According to r2SCAN+rVV10, the (110) chalcopyrite CdSnSb2 surface (top layer CdSnSb2, then CdSnSb2) has a displacement of surface cadmium atoms away from the middle of the slab of -0.58 Å and a displacement of surface tin atoms away from the middle of the slab of -0.56 Å. At the r²SCAN level, the (211) surface of Ni2W(CN)8 (I4/mcm) (ending in C over N, C and C) shows a displacement of surface carbon atoms away from the middle of the slab of -1.13 Å. At the r²SCAN level, the (011) Tb2Ni2Zn surface (Immm) (top layer a half-occupied layer of Zn, then Ni) shows a displacement of surface zinc atoms away from the middle of the slab of -0.22 Å. According to r²SCAN, the (010) ScAgInSn surface (Pmmm) (top layer a half-occupied layer of AgSn, then ScIn) has a displacement of surface silver atoms away from the middle of the slab of -0.27 Å and a displacement of surface tin atoms away from the middle of the slab of -0.04 Å. According to r²SCAN, the (100) surface of Np2Co2In (P4/mbm) (ending in Np over Co) has a displacement of surface neptunium atoms away from the middle of the slab of 0.06 Å. At the r²SCAN level, the (010) ScRuGe2 surface (Pbam) (top layer a half-occupied layer of Ru, then 2 Sc) shows a displacement of surface ruthenium atoms away from the middle of the slab of -0.17 Å. At the r²SCAN level, the (11-20) surface of YAlCO (P63mc) (ending in YAlCO over YAlCO) shows a displacement of surface aluminum atoms away from the middle of the slab of -0.43 Å, a displacement of surface oxygen atoms away from the middle of the slab of -0.03 Å, a displacement of surface yttrium atoms away from the middle of the slab of 0.00 Å and a displacement of surface carbon atoms away from the middle of the slab of -0.21 Å. According to r²SCAN, the (102) surface of BaZnPF (P4/nmm) (ending in ZnF over Ba) has a displacement of surface zinc atoms away from the middle of the slab of -0.36 Å and a displacement of surface fluorine atoms away from the middle of the slab of 0.07 Å.